DFT results

Formula & Symmetry & Method & Result \\
\hline
Rb2CsP & Fm-3m & HSE06 & conventional cell volume (Z = 4) 604.0 Å³ \\
In2V3TiHf2C2 & Fmmm & PBEsol & unit-cell volume (Z = 4) 596.7 Å³ \\
Pt2IrBa6 & R-3 & r2SCAN & volume of the conventional unit cell (hexagonal axes) 1201 Å³; number of formula units Z 3 \\
AuCoS2 & R-3m & r2SCAN & unit-cell volume (hexagonal axes, 12 atoms) 202.2 Å³ \\
Zr2TiN4 & P4122 & r2SCAN & volume of the conventional unit cell (28 atoms) 353.4 Å³ \\
WCe3N6 & Cmc2_1 & r2SCAN & volume of the conventional unit cell 600.4 Å³; number of formula units Z 4; volume per atom 15.01 Å³ \\
ScLa3Ge3 & Cc & r2SCAN & unit cell volume (140 atoms) 3724 Å³ \\
MgBa3Sb2O9 & P6_3/mmc & r2SCAN & conventional cell volume 429.9 Å³; number of atoms in the cell 30 \\
omega-phase titanium & - & PET-MAD-S 1.6 (machine-learned potential) & cell volume V (3 atoms) 51.37 Å³; volume per atom 17.12 Å³ \\
PdCo2RuSi8 & Pmmm & r2SCAN & cell volume 165.6 Å³; number of atoms in the cell 12 \\
YScAg4 & C2/m & r2SCAN & unit cell volume (12 atoms) 238.9 Å³ \\
AuCs4Br3 & Cmmm & HSE06 & unit cell volume (16 atoms) 803.0 Å³; volume per atom 50.19 Å³ \\
SnNiRbO4 & P2_1/m & r2SCAN & unit cell volume 213.2 Å³; number of formula units Z 2; volume per atom 15.23 Å³ \\
PdMoTa2 & P4/mmm & EAM (force field) & volume of the unit cell 68.51 Å³; number of formula units Z 1 \\
VCa2O4 & I4/mmm & rMS-RPBEl & volume of the unit cell (14 atoms) 172.6 Å³; volume per atom 12.33 Å³ \\
Hf3Ca2O8 & C2/m & r²SCAN0 & volume of the conventional unit cell (26 atoms) 363.5 Å³; volume per atom 13.98 Å³ \\
YIn4 & P21/m & HSE06 & volume of the unit cell (10 atoms) 250.8 Å³ \\
monoclinic chromium monosulfide & - & PBEsol & conventional cell volume (Z = 4) 103.5 Å³; volume per atom 12.94 Å³ \\
zinc-blende SiGe & F-43m & PET-OMat-S (machine-learned potential) & unit-cell volume 175.6 Å³; number of atoms in the cell 8 \\
Ga3In5N8 & C2/m & SevenNet-l3i5 (machine-learned potential) & cell volume V 379.3 Å³; number of formula units Z 2 \\
β-gallium(II) sulfide & - & optB88-vdW & unit-cell volume 178.1 Å³; number of atoms in the cell 8 \\
Cd2SSe & P3m1 & PBE & conventional cell volume 111.7 Å³; number of formula units Z 1; volume per atom 27.93 Å³ \\
SnIn2Se4 & C2/m & PBEsol & cell volume V 373.6 Å³; number of atoms in the cell 14 \\
CuLi3 & Fm-3m & PBEsol & unit cell volume (16 atoms) 235.7 Å³ \\
Bi2AuAgBa2 & P-6m2 & LDA & unit-cell volume 184.0 Å³; number of formula units Z 1; volume per atom 30.67 Å³ \\
BaSrCa2Au4In4 & C2/m & MACE-MPA-0 (machine-learned potential) & volume of the unit cell (24 atoms) 656.5 Å³ \\
TiCsI3 & I4/mcm & r²SCAN+rVV10 & unit cell volume (Z = 4) 776.6 Å³ \\
InLa5Te4 & I4/m & r²SCAN+rVV10 & cell volume V 683.8 Å³; number of atoms in the cell 20; volume per atom 34.19 Å³ \\
fluorite-type Al2Cu & Fm-3m & PBE & volume of the unit cell (Z = 4) 194.4 Å³; volume per atom 16.20 Å³ \\
gallium(II) bromide & C2/m & rev-vdW-DF2 & volume of the unit cell (12 atoms) 385.7 Å³ \\
zinc-blende ZnTe & - & LAK & conventional cell volume (Z = 4) 241.7 Å³ \\
Nb2W2C3 & I4/mmm & PET-OMat-S (machine-learned potential) & conventional cell volume (14 atoms) 170.6 Å³ \\